Computed values

Calculations on TaNbMn$_2$ [No. 123] with DFT (r2SCAN) yield a room-temperature resistivity of 5.1 uOhm cm.
With r²SCAN shifted to the HSE06 gap, we obtain for CsAgGeF6 [P312] an energy at which direct absorption first reaches 1 per micrometre of 7.54 eV, a theoretical onset–gap separation (E$_{onset}$ − E$_{gap}$) of 2.46 eV, an energy at which direct absorption first reaches 10 per micrometre of 8.43 eV, a 589 nm absorption coefficient due to k-conserving transitions of 0.00 per μm and an ideal solar cell efficiency for a 0.5 μm thick absorber with direct absorption only of 0.0 %.
Calculations on an Al substitutional on Si in MgNiSi [No. 139] (1 in 10) with DFT (r2SCAN) yield a substitution energy E$_{sub}$ of 0.57 eV.
With hybrid DFT (HSE06), we obtain for an In substitutional on Al in AlBP$_2$ [No. 31] (1 in 8) a substitution energy E$_{sub}$ of 1.42 eV.
With DFT (PBEsol), we obtain for tetragonal YOCl [P4/nmm] a theoretical direct band gap of 4.857 eV.
Calculations on Cu3Au(111) on SnO2-ended BaSnO3(001) (cubic perovskite structure) with r²SCAN+rVV10 (remark: this method failed a lab check: a work of adhesion's change between two substrates) yield an interfacial work of separation of 1.48 J m-2, a work of adhesion W$_{ad}$ (at most 2γ_metal) of 1.48 J m-2 and a Young contact angle θ$_Y$ of 95.4 °.
Calculations on La$_2$PdZn$_4$Al$_3$ [No. 115] with DFT (r2SCAN) yield a L* of 81, an a* of 0.00, a CIELAB yellow-blue coordinate b* of 5 and a CIELAB chroma of 5.
Calculations on Ba$_2$CdTe$_3$ [No. 62] with r²SCAN+rVV10 yield a b-axis electron effective mass of 0.24 mₑ, a m$_e$* along a of 0.52 mₑ and an electron effective mass along [001] of 1.4 mₑ.
With PET-OMat-S+D3(BJ) (machine-learned potential), we obtain for Mg$_2$HgZn$_2$S$_5$ [No. 119] a Voigt–Reuss–Hill shear modulus of 22.32 GPa, a Young's modulus E in the Hill approximation of 60.09 GPa, an elastic tensor component C$_{11}$ of 102.2 GPa, an elastic tensor component C$_{12}$ of 35.84 GPa, an elastic tensor component C$_{13}$ of 56.56 GPa and an elastic tensor component C$_{33}$ of 83.13 GPa.
With DFT (r2SCAN), we obtain for MgHg$_6$Te$_7$ [No. 160] (-1.6% uniaxial strain along [0001]) a cell parameter a of 4.666 Å, a c of 78.02 Å, a ρ of 7.185 g/cm3, a nearest-neighbor distance averaged over all atoms of 2.827 Å, a minimum first-shell coordination distance d$_{min}$ of Te of 2.788 Å and a longest Te–neighbour distance in the first coordination sphere of 2.851 Å.
With DFT (r2SCAN), we obtain for YbRu$_2$Ge$_2$ [No. 139] a ρ of 9.76 g/cm3.
Calculations on BaCoF$_6$ [No. 166] with DFT (r2SCAN) yield a volume per atom of 14.0 Å^3/atom.
Calculations on CdCrSnS$_4$ [No. 74] with DFT (r2SCAN) yield a ⟨q$_{Bader}$⟩(Cd) of 0.95 e, a ⟨q$_{Bader}$⟩(Cr) of 1.40 e, a ⟨q$_{Bader}$⟩(Sn) of 1.43 e and a ⟨q$_{Bader}$⟩(S) of -0.95 e.
Calculations on KGaP4O12 [C2/m, monoclinic] with DFT (r2SCAN) yield an optical dielectric constant of 2.30, a lattice contribution to the static dielectric constant of 3.00, a refractive index (RI) of 1.52, a linear birefringence of 0.015, a sub-bandgap reflectance of 0.042 and an electronic part of the polarisability (α$_{el}$) of 18.8 Å³ per formula unit.
With r²SCAN with HSE06 band edges, we obtain for a S interstitial in Mg$_3$HgS$_4$ [No. 215] (in the growth that favours it most) (remark: further charges may be stable) a charge-state +4 formation energy (E$_F$ at the VB maximum) of 0.52 eV, a charge-state +3 formation energy (E$_F$ at the VB maximum) of 0.27 eV, a charge-state +2 formation energy (E$_F$ at the VB maximum) of -0.11 eV, a charge-state +1 formation energy (E$_F$ at the VB maximum) of 0.70 eV, a charge-state 0 formation energy (E$_F$ at the VB maximum) of 1.45 eV and a charge-state -2 formation energy (E$_F$ at the VB maximum) of 7.45 eV.
Calculations on amorphous aluminum silicon barium oxynitride (Al$_{0.62}$Si$_{0.3}$Ba$_{0.08}$O$_{0.908}$N$_{0.468}$) with r²SCAN+rVV10 (remark: a learned potential made the glass) yield a harmonic c$_V$ at 100 K of 0.206 J/g·K, a harmonic c$_V$ at 150 K of 0.344 J/g·K, a harmonic c$_V$ at 200 K of 0.466 J/g·K, a harmonic c$_V$ at 250 K of 0.569 J/g·K, a harmonic c$_V$ at 300 K of 0.652 J/g·K and a harmonic c$_V$ at 400 K of 0.772 J/g·K.
With DFT (r2SCAN), we obtain for YNbNi$_{10}$ [No. 47] a ρλ product along the least favorable axis of 19.3 ×10⁻¹⁶ Ω m² and a current spin polarization of 1 %.
Calculations on Ba$_2$MgPd$_2$Al [No. 72] with r²SCAN+rVV10 yield a Fermi-level DOS projected onto Ba 5d orbitals (per eV per Ba atom) of 0.93, a Fermi-level DOS projected onto Pd 4d orbitals (per eV per Pd atom) of 0.19 and a Fermi-level DOS projected onto Al 3p orbitals (per eV per Al atom) of 0.79.
With DFT (r2SCAN), we obtain for ZrPdSi [Pnma] a ρ of 7.61 g/cm3, a ΔE vs. competing phases of -110 meV/atom, a cohesive energy E$_c$ of 5.86 eV per atom and a DOS at the Fermi level of 0.07 per eV per atom.
With rSCAN, we obtain for B$_2$NP [No. 31] an enthalpy of formation of -0.39 eV per atom.
Calculations on Ca$_2$MgVO$_4$ [No. 65] with hybrid DFT (HSE06) (remark: not the ground state) yield a mean nearest-neighbour (NN) distance of calcium for a coordination number of 6 of 2.278 Å.
Calculations on Mg$_4$TiNb$_3$N$_8$ [No. 166] with DFT (r2SCAN) yield a mean Bader basin volume V$_{Bader}$ of Mg of 4.6 Å3, a mean Bader basin volume V$_{Bader}$ of Ti of 7.7 Å3, a mean Bader basin volume V$_{Bader}$ of Nb of 10.2 Å3 and a mean Bader basin volume V$_{Bader}$ of N of 13.5 Å3.
With r²SCAN+rVV10, we obtain for Ca12As5N2 [C2/m] an enthalpy of formation of -1.16 eV per atom.
With r²SCAN+rVV10, we obtain for K$_2$AlBr$_5$ [No. 107] a theoretical energy band gap of 3.82 eV.